First-principles data

[HSE] Co2Ge2Y (I4/mmm), +3% isotropic strain within the (001) plane: lowest q = 0 optical phonon frequency ν_opt (minus sign if imaginary) = 139.3 cm⁻¹
[r2SCAN+rVV10 with HSE06 band edges] BaCuSe3Y (Cmcm): p-type Fermi-level pinning energy relative to the valence band maximum = -0.50 eV, n-type Fermi-level limit below the conduction band edge = 0.45 eV
[r²SCAN] Al6Ga2Sr (P4/mmm): wavelength of the dip in R(λ) = 710 nm, dip reflectance = 71 %
[r²SCAN] GdAl3 (R-3m): ⟨q_Bader⟩(Gd) = 1.15 e, ⟨q_Bader⟩(Al) = -0.38 e
[r²SCAN] K2OsNCl5 (Pnma): bulk/shear modulus ratio = 1.82, longitudinal sound velocity vL = 2.79 km s⁻¹, S-wave velocity VS = 1.57 km s⁻¹, mean sound speed = 1.75 km s⁻¹, ΘD = 178 K, theoretical minimum κL = 0.39 W/(m·K)
[r²SCAN] YMgPd4In2 (R-3m): In 5p orbital occupancy per atom = 2.4, EF-referenced center of mass of the occupied In 5p partial DOS = -2.99 eV
[PBEsol0] GeMg2O4 (P-3m1): elastic modulus C44 = 70.42 GPa, highest zone-center phonon frequency of the computed cell = 827.4 cm⁻¹, ν_VRH = 0.264, longitudinal wave speed cL in a polycrystal = 7.271 km s⁻¹, polycrystalline transverse sound velocity = 4.120 km s⁻¹, Debye temperature (elastic) = 617.9 K [experiment: GeMg2O4 (olivine structure, Pnma): longitudinal speed of sound = 7.4 km/s (polycrystal, bulk density 3.97 g/cm3), transverse speed of sound = 4.4 km/s (polycrystal, bulk density 4.028 g/cm3)]
[r²SCAN] CuMg3Pt2Y3 (P-62m): intraband plasma frequency Ωp = 3.8 eV, root mean square electron velocity on the Fermi surface = 0.41 ×10⁶ m/s, N(EF) for both spins = 0.72 per eV per atom, electron-phonon coupling strength = 0.45, transport e-ph coupling strength (λtr) = 0.44, phonon energy at 50% of the integrated transport EPC strength λtr = 12 meV